Simulation summary

r2SCAN+rVV10 gives SnHgAg₂Se₄ (I4̄2m) a total magnetic moment of 0.00 μB per formula unit.

vdW-DF2 predicts that Al₅Co₆Ta (Cmmm) (remark: other calculations of this phase find no net moment) has a total magnetic moment of 2.26 μB per formula unit.

r²SCAN predicts that Re₃PtCu₂N₆ (P6̄2m) has a total magnetic moment of 0.00 μB per formula unit.

r²SCAN predicts that FeMn₂V₃ (Pm) (remark: the magnetic order is undecided) has a total magnetic moment of 2.26 μB per formula unit.

r2SCAN+rVV10 gives P₃NSe₃ (R3) a total magnetic moment of 0.00 μB per formula unit.

PBE0 gives BeSi₄O₉ (Ccc2) a total magnetic moment of 0.00 μB per formula unit.

GGA-PBEsol predicts that Ni₃K₂O₇ (P1̄) has a total magnetic moment of 0.00 μB per formula unit.

r2SCAN+U predicts that IrFeSrO₅ (P1̄) has a total magnetic moment of 0.00 μB per formula unit.

r2SCAN+U+rVV10 predicts that SnMnMgCl₆ (P3̄1c) has a total magnetic moment of 0.00 μB per formula unit.

r2SCAN+rVV10 gives CuGdBr (P3̄m1) a total magnetic moment of 0.00 μB per formula unit.

r²SCAN predicts that Th₂YC₆ (C2/c) has a total magnetic moment of 0.00 μB per formula unit.

vdW-DF-cx predicts that AuPd₄Mn (P1̄) has a total magnetic moment of 0.00 μB per formula unit.

r²SCAN predicts that Ru₃FeSi₆ (Pbcn) has a total magnetic moment of 0.00 μB per formula unit.

GGA-PBE gives La2MgO2Se2 (P42/nmc) a total magnetic moment of 0.00 μB per formula unit.

revPBE predicts that CuRh2O4 (Fd-3m) has a total magnetic moment of 0.00 μB per formula unit.

SCAN predicts that FeMnAs (P6̄2m) (remark: other calculations of this phase find no net moment) has a total magnetic moment of 4.70 μB per formula unit.

r²SCAN gives Ru₅FeSr₁₈Na₆O₃₆ (P3̄) (remark: the magnetic order is undecided) a total magnetic moment of 0.00 μB per formula unit.

r²SCAN gives CuAg₂BaTe₃ (Pm) a total magnetic moment of 0.00 μB per formula unit.

GGA-PBEsol gives SnGaCo₂Fe₈ (I4/mmm) (remark: another spin order may be lower) a total magnetic moment of 19.55 μB per formula unit.

LDA gives NiCo₂Ru₃ (P3m1) (remark: another spin order may be lower) a total magnetic moment of 3.46 μB per formula unit.

r²SCAN gives VBaRbSe₄ (Pnma) a total magnetic moment of 0.00 μB per formula unit.

r²SCAN gives VSr₂N₃ (C2/c) a total magnetic moment of 0.00 μB per formula unit.

r2SCAN+rVV10 gives Ga₂CuTe₄ (I4̄2m) a total magnetic moment of 0.00 μB per formula unit.

optB86b-vdW gives trifluorosilane (Cmm2) a total magnetic moment of 0.00 μB per formula unit.